Simulation summary

AlHf2LiO6 [P4/mmm] was studied in PBEsol, where its unit cell volume (10 atoms) equals 127.6 Å³.